CuRb3Se2 (R-3c, #167) | r2SCAN+rVV10 | electron density of states mass 0.38 m_e | effective density of conduction states at 300 K 5.9e+18 per cm³ | distance to the next conduction band 1.14 eV | hole mass 17 m_e | hole density of states mass 18 m_e | effective density of valence states at 300 K 2e+21 per cm³
CsAcMnTe3 (P21/m) | r2SCAN+rVV10 | electron density of states mass 1.4 m_e | effective density of conduction states at 300 K 4.2e+19 per cm³ | distance to the next conduction band of its spin 0.17 eV | hole mass 0.93 m_e | hole density of states mass 2.3 m_e | effective density of valence states at 300 K 8.8e+19 per cm³
VMgF4 (Cmmm, #65) | r2SCAN+U | electron density of states mass 0.55 m_e | effective density of conduction states at 300 K 1e+19 per cm³ | distance to the next conduction band of its spin 1.08 eV | hole density of states mass 42 m_e | effective density of valence states at 300 K 6.7e+21 per cm³ | distance to the next valence band of its spin 0.07 eV
InScMnSe3 (P21/m, #11) | r2SCAN+rVV10 | electron density of states mass 1.6 m_e | effective density of conduction states at 300 K 5.1e+19 per cm³ | distance to the next conduction band of its spin 0.00 eV | hole mass 1.0 m_e | hole density of states mass 1.3 m_e | effective density of valence states at 300 K 3.9e+19 per cm³
C15H15ClN4O4 (P-1, #2) | r2SCAN+rVV10 | electron density of states mass 11 m_e | effective density of conduction states at 300 K 8.9e+20 per cm³ | distance to the next conduction band 0.13 eV | hole mass 21 m_e | hole density of states mass 9.8 m_e | effective density of valence states at 300 K 7.7e+20 per cm³
C12H14CoN4O6 (P-1) | r2SCAN+rVV10 | electron density of states mass 1.7 m_e | effective density of conduction states at 300 K 5.7e+19 per cm³ | distance to the next conduction band of its spin 0.12 eV | distance to the conduction bottom of the other spin 0.01 eV | hole density of states mass 14 m_e | effective density of valence states at 300 K 1.3e+21 per cm³
GaLuTeO6 (P312, #149) | r²SCAN | electron density of states mass 0.42 m_e | effective density of conduction states at 300 K 6.9e+18 per cm³ | distance to the next conduction band 3.48 eV | hole mass 5.4 m_e | hole density of states mass 16 m_e | effective density of valence states at 300 K 1.6e+21 per cm³
α-silver(II) fluoride (Pbca, #61) | r²SCAN | electron density of states mass 11 m_e | effective density of conduction states at 300 K 8.7e+20 per cm³ | distance to the next conduction band of its spin 0.00 eV | hole mass 2.4 m_e | hole density of states mass 4.2 m_e | effective density of valence states at 300 K 2.2e+20 per cm³
SnNa2S2F2 (C2/m, #12) | r²SCAN | electron density of states mass 2.5 m_e | effective density of conduction states at 300 K 9.8e+19 per cm³ | distance to the next conduction band 3.28 eV | hole mass 0.70 m_e | hole density of states mass 2.2 m_e | effective density of valence states at 300 K 8.2e+19 per cm³
Gd4N2Se3 (C2/m, #12) | r²SCAN | electron density of states mass 2.0 m_e | effective density of conduction states at 300 K 7e+19 per cm³ | distance to the next conduction band of its spin 0.91 eV | hole mass 0.94 m_e | hole density of states mass 1.3 m_e | effective density of valence states at 300 K 3.5e+19 per cm³
C10H7BrClNO (P-1, #2) | r2SCAN+rVV10 | electron density of states mass 6.6 m_e | effective density of conduction states at 300 K 4.3e+20 per cm³ | distance to the next conduction band 0.03 eV | hole mass 15 m_e | hole density of states mass 9.2 m_e | effective density of valence states at 300 K 7e+20 per cm³
MnYbF5 (C2/c, #15) | r2SCAN+U | electron density of states mass 16 m_e | effective density of conduction states at 300 K 1.6e+21 per cm³ | distance to the next conduction band of its spin 0.00 eV | distance to the conduction bottom of the other spin 3.87 eV | hole mass 4.3 m_e | hole density of states mass 4.4 m_e
KAgS2 (C2/c) | r2SCAN+rVV10 | electron density of states mass 1.1 m_e | effective density of conduction states at 300 K 3e+19 per cm³ | distance to the next conduction band 0.74 eV | hole mass 0.85 m_e | hole density of states mass 1.4 m_e | effective density of valence states at 300 K 4.1e+19 per cm³
SiSeS (Ima2, #46) | r2SCAN+rVV10 | electron density of states mass 1.2 m_e | effective density of conduction states at 300 K 3.3e+19 per cm³ | distance to the next conduction band 1.22 eV | hole mass 2.0 m_e | hole density of states mass 3.4 m_e | effective density of valence states at 300 K 1.6e+20 per cm³
NpRb3O4 (P2/c, #13) | r²SCAN | electron density of states mass 12 m_e | effective density of conduction states at 300 K 1e+21 per cm³ | distance to the next conduction band of its spin 0.00 eV | distance to the conduction bottom of the other spin 0.50 eV | hole mass 18 m_e | hole density of states mass 9.5 m_e
VInCdCl6 (C2, #5) | r2SCAN+U+rVV10 | electron density of states mass 1.5 m_e | effective density of conduction states at 300 K 4.6e+19 per cm³ | distance to the next conduction band of its spin 1.44 eV | distance to the conduction bottom of the other spin 1.35 eV | hole mass 1.1 m_e | hole density of states mass 0.90 m_e
C10H14N2O6S2 (P21/c) | r2SCAN+rVV10 | electron density of states mass 4.8 m_e | effective density of conduction states at 300 K 2.6e+20 per cm³ | distance to the next conduction band 0.00 eV | hole mass 3.4 m_e | hole density of states mass 3.9 m_e | effective density of valence states at 300 K 1.9e+20 per cm³
CsP2IO8 (C2/m, #12) | r²SCAN | electron density of states mass 4.6 m_e | effective density of conduction states at 300 K 2.5e+20 per cm³ | distance to the next conduction band 0.39 eV | hole mass 2.7 m_e | hole density of states mass 4.8 m_e | effective density of valence states at 300 K 2.6e+20 per cm³
NbNpTlO6 (P-31c, #163) | r²SCAN | electron density of states mass 9.7 m_e | effective density of conduction states at 300 K 7.5e+20 per cm³ | distance to the next conduction band of its spin 0.00 eV | distance to the conduction bottom of the other spin 0.18 eV | hole mass 3.1 m_e | hole density of states mass 1.9 m_e
CrCsP2O2Se4S (C2, #5) | r2SCAN+rVV10 | electron density of states mass 2.8 m_e | effective density of conduction states at 300 K 1.2e+20 per cm³ | distance to the next conduction band of its spin 0.52 eV | hole mass 1.6 m_e | hole density of states mass 4.7 m_e | effective density of valence states at 300 K 2.6e+20 per cm³
C22H22N4NiO4 (P-1, #2) | r2SCAN+rVV10 | electron density of states mass 6.4 m_e | effective density of conduction states at 300 K 4.1e+20 per cm³ | distance to the next conduction band of its spin 0.04 eV | distance to the conduction bottom of the other spin 0.03 eV | hole mass 28 m_e | hole density of states mass 9.1 m_e
ZnMn3O13P3 (P21/m, #11) | r2SCAN+U | electron density of states mass 2.6 m_e | effective density of conduction states at 300 K 1e+20 per cm³ | distance to the next conduction band of its spin 0.13 eV | distance to the conduction bottom of the other spin 0.37 eV | hole mass 2.8 m_e | hole density of states mass 3.4 m_e
Ge3As4 (P-43m, #215) | r²SCAN | electron density of states mass 0.49 m_e | effective density of conduction states at 300 K 8.7e+18 per cm³ | distance to the next conduction band 0.00 eV | hole mass 0.36 m_e | hole density of states mass 2.5 m_e | effective density of valence states at 300 K 9.7e+19 per cm³
AlIn2Sb3 (I-4m2, #119) | r2SCAN+rVV10 | electron density of states mass 0.050 m_e | effective density of conduction states at 300 K 2.8e+17 per cm³ | distance to the next conduction band 0.64 eV | hole mass 0.31 m_e | hole density of states mass 0.71 m_e | effective density of valence states at 300 K 1.5e+19 per cm³
RhEuSr3O6 (R-3c, #167) | r²SCAN | electron density of states mass 23 m_e | effective density of conduction states at 300 K 2.7e+21 per cm³ | distance to the next conduction band of its spin 2.07 eV | hole mass 4.4 m_e | hole density of states mass 8.6 m_e | effective density of valence states at 300 K 6.3e+20 per cm³
Sr3As4S9 (Pna21, #33) | r²SCAN | electron density of states mass 1.5 m_e | effective density of conduction states at 300 K 4.5e+19 per cm³ | distance to the next conduction band 0.00 eV | hole mass 8.4 m_e | hole density of states mass 6.0 m_e | effective density of valence states at 300 K 3.7e+20 per cm³
Ta2Ba4O9 (P-3c1, #165) | r²SCAN | electron density of states mass 2.3 m_e | effective density of conduction states at 300 K 8.7e+19 per cm³ | distance to the next conduction band 0.00 eV | hole mass 7.3 m_e | hole density of states mass 11 m_e | effective density of valence states at 300 K 9.7e+20 per cm³
Ba2OF2 (P42/mcm) | r²SCAN | electron density of states mass 0.64 m_e | effective density of conduction states at 300 K 1.3e+19 per cm³ | distance to the next conduction band 1.86 eV | hole mass 8.2 m_e | hole density of states mass 11 m_e | effective density of valence states at 300 K 9.5e+20 per cm³
MnKCsBr4 (P21/m, #11) | r2SCAN+U+rVV10 | electron density of states mass 0.45 m_e | effective density of conduction states at 300 K 7.5e+18 per cm³ | distance to the next conduction band of its spin 0.19 eV | hole mass 1.5 m_e | hole density of states mass 4.7 m_e | effective density of valence states at 300 K 2.6e+20 per cm³
Zn2SrP2 (P-3m1, #164) | r²SCAN | electron density of states mass 1.2 m_e | effective density of conduction states at 300 K 3.5e+19 per cm³ | distance to the next conduction band 1.71 eV | hole mass 0.38 m_e | hole density of states mass 0.74 m_e | effective density of valence states at 300 K 1.6e+19 per cm³
PdY2BaO5 (P4/mbm, #127) | r²SCAN | electron density of states mass 9.9 m_e | effective density of conduction states at 300 K 7.8e+20 per cm³ | distance to the next conduction band 0.00 eV | hole mass 3.0 m_e | hole density of states mass 4.9 m_e | effective density of valence states at 300 K 2.7e+20 per cm³
Ag2SbO4 (P4122, #91) | r²SCAN | electron density of states mass 7.8 m_e | effective density of conduction states at 300 K 5.5e+20 per cm³ | distance to the next conduction band of its spin 0.00 eV | hole mass 2.7 m_e | hole density of states mass 3.5 m_e | effective density of valence states at 300 K 1.7e+20 per cm³